SrAlGe3 in I4mm; r2SCAN meta-GGA; elastic tensor component C11: 96.6 GPa; elastic tensor component C12: 71.6 GPa; elastic tensor component C13: 23.8 GPa; elastic tensor component C33: 133 GPa; elastic tensor component C44: 31.0 GPa; elastic tensor component C66: 7.0 GPa
Co4Si5 in P21/m; r2SCAN meta-GGA; elastic tensor component C11: 299 GPa; elastic tensor component C12: 149 GPa; elastic tensor component C13: 95.1 GPa; elastic tensor component C22: 305 GPa; elastic tensor component C23: 147 GPa; elastic tensor component C33: 385 GPa
CuPtF6 in P-1; r2SCAN meta-GGA; elastic tensor component C44: 19.9 GPa; elastic tensor component C55: 45.2 GPa; elastic tensor component C66: 26.7 GPa; elastic tensor component C14: 4.2 GPa; elastic tensor component C15: -9.2 GPa; elastic tensor component C16: -9.2 GPa
Mg2CrTaN4 in P2/m; r2SCAN meta-GGA; elastic tensor component C46: -14.6 GPa
TaMnFeGe in F-43m; r2SCAN meta-GGA; elastic tensor component C11: 438 GPa; elastic tensor component C12: 161 GPa; elastic tensor component C44: 137 GPa
BaMo3(BO3)4 in C2; r²SCAN+U; elastic tensor component C44: 27.6 GPa; elastic tensor component C55: 48.0 GPa; elastic tensor component C66: 99.7 GPa; elastic tensor component C15: -20.6 GPa; elastic tensor component C25: -7.8 GPa; elastic tensor component C35: -54.3 GPa
Y4C2Se in R-3m; r²SCAN+rVV10 (remark: elastically unstable); elastic tensor component C11: 167 GPa; elastic tensor component C12: 51.6 GPa; elastic tensor component C13: 28.2 GPa; elastic tensor component C33: 143 GPa; elastic tensor component C44: -7.6 GPa; elastic tensor component C14: -0.2 GPa
K2AgSbS4 in Pnn2; r²SCAN+rVV10; elastic tensor component C11: 45.1 GPa; elastic tensor component C12: 21.5 GPa; elastic tensor component C13: 16.2 GPa; elastic tensor component C22: 43.5 GPa; elastic tensor component C23: 14.8 GPa; elastic tensor component C33: 39.6 GPa
AgCu2CoF8 in P1; r²SCAN+U+rVV10; elastic tensor component C24: 15.0 GPa; elastic tensor component C25: 4.5 GPa; elastic tensor component C26: -6.8 GPa; elastic tensor component C34: -4.5 GPa; elastic tensor component C35: 18.6 GPa; elastic tensor component C36: -8.6 GPa
dibarium ferrite in C2/c; r²SCAN+U; elastic tensor component C11: 132 GPa; elastic tensor component C12: 64.3 GPa; elastic tensor component C13: 70.0 GPa; elastic tensor component C22: 104 GPa; elastic tensor component C23: 44.6 GPa; elastic tensor component C33: 128 GPa
HfPd6Al5 in Immm; r2SCAN meta-GGA; elastic tensor component C44: 67.4 GPa; elastic tensor component C55: 29.5 GPa; elastic tensor component C66: 83.6 GPa
La4PtAu in P21/m; r2SCAN meta-GGA; elastic tensor component C11: 59.3 GPa; elastic tensor component C12: 24.5 GPa; elastic tensor component C13: 36.5 GPa; elastic tensor component C22: 50.9 GPa; elastic tensor component C23: 25.0 GPa; elastic tensor component C33: 90.9 GPa
TaV4W in F-43m; r2SCAN meta-GGA; elastic tensor component C11: 360 GPa; elastic tensor component C12: 170 GPa; elastic tensor component C44: 94.4 GPa
Ti7TaC8 in Fm-3m; r2SCAN meta-GGA; elastic tensor component C11: 553 GPa; elastic tensor component C12: 133 GPa; elastic tensor component C44: 204 GPa
dysprosium chromate(V) in I4122; r²SCAN+U and HSE06; elastic tensor component C11: 243 GPa; elastic tensor component C12: 63.8 GPa; elastic tensor component C13: 93.6 GPa; elastic tensor component C33: 330 GPa; elastic tensor component C44: 51.6 GPa; elastic tensor component C66: 17.2 GPa
Ba2Ag2SbP in P-6m2; r²SCAN+rVV10; elastic tensor component C11: 111 GPa; elastic tensor component C12: 40.9 GPa; elastic tensor component C13: 27.3 GPa; elastic tensor component C33: 66.9 GPa; elastic tensor component C44: 29.8 GPa
LaWBO6 in P21; r2SCAN meta-GGA; elastic tensor component C46: -8.0 GPa
MnPt6Al5 in C2/m; r2SCAN meta-GGA; elastic tensor component C44: 77.4 GPa; elastic tensor component C55: 70.7 GPa; elastic tensor component C66: 86.9 GPa; elastic tensor component C15: -27.4 GPa; elastic tensor component C25: 34.9 GPa; elastic tensor component C35: -27.4 GPa
Fe3Rh4Ga in P4/mmm; r2SCAN meta-GGA; elastic tensor component C11: 354 GPa; elastic tensor component C12: 111 GPa; elastic tensor component C13: 177 GPa; elastic tensor component C33: 298 GPa; elastic tensor component C44: 113 GPa; elastic tensor component C66: 52.1 GPa
Ti2Nb5Mo4 in C2/m; r2SCAN meta-GGA; elastic tensor component C11: 294 GPa; elastic tensor component C12: 136 GPa; elastic tensor component C13: 134 GPa; elastic tensor component C22: 303 GPa; elastic tensor component C23: 125 GPa; elastic tensor component C33: 282 GPa
Ca2Mg3Au2Ga in Cm; r2SCAN meta-GGA; elastic tensor component C46: 5.0 GPa
La2RhGa in P21/m; r2SCAN meta-GGA; elastic tensor component C44: 7.2 GPa; elastic tensor component C55: 19.8 GPa; elastic tensor component C66: 9.6 GPa; elastic tensor component C15: 10.0 GPa; elastic tensor component C25: 5.5 GPa; elastic tensor component C35: 4.4 GPa
AgHg2GaTe4 in I-42m; r²SCAN+rVV10; elastic tensor component C11: 58.8 GPa; elastic tensor component C12: 39.6 GPa; elastic tensor component C13: 40.3 GPa; elastic tensor component C33: 56.4 GPa; elastic tensor component C44: 21.3 GPa; elastic tensor component C66: 21.5 GPa
cobalt phosphosulphide in Pmn21; r2SCAN meta-GGA; elastic tensor component C11: 298 GPa; elastic tensor component C12: 116 GPa; elastic tensor component C13: 45.1 GPa; elastic tensor component C22: 298 GPa; elastic tensor component C23: 51.9 GPa; elastic tensor component C33: 404 GPa
Nb4AlC2 in Cmcm; r2SCAN meta-GGA; elastic tensor component C44: 97.7 GPa; elastic tensor component C55: 151 GPa; elastic tensor component C66: 176 GPa
V6CrPt in Amm2; r2SCAN meta-GGA; elastic tensor component C44: 98.5 GPa; elastic tensor component C55: 62.7 GPa; elastic tensor component C66: 72.7 GPa
PtV2S6 in C2/m; r²SCAN+rVV10; elastic tensor component C46: -1.9 GPa
Ba2ScIrO6 in Fm-3m; r2SCAN meta-GGA; elastic tensor component C11: 298 GPa; elastic tensor component C12: 97.1 GPa; elastic tensor component C44: 87.7 GPa
Mg2SnS4 in P4122; r2SCAN meta-GGA; elastic tensor component C11: 116 GPa; elastic tensor component C12: 32.2 GPa; elastic tensor component C13: 57.9 GPa; elastic tensor component C33: 88.2 GPa; elastic tensor component C44: 42.4 GPa; elastic tensor component C66: 16.6 GPa
Rb2(O2)Br in C2/m; r²SCAN+rVV10; elastic tensor component C11: 23.2 GPa; elastic tensor component C12: 16.7 GPa; elastic tensor component C13: 15.1 GPa; elastic tensor component C22: 23.5 GPa; elastic tensor component C23: 16.2 GPa; elastic tensor component C33: 32.6 GPa
Sr2(CN2)Cl2 in C2/m; r2SCAN meta-GGA; elastic tensor component C44: 17.1 GPa; elastic tensor component C55: 28.3 GPa; elastic tensor component C66: 14.2 GPa; elastic tensor component C15: -8.8 GPa; elastic tensor component C25: -3.2 GPa; elastic tensor component C35: -0.4 GPa
orthorhombic tin difluoride; r2SCAN meta-GGA; elastic tensor component C44: 8.6 GPa; elastic tensor component C55: 2.2 GPa; elastic tensor component C66: 13.3 GPa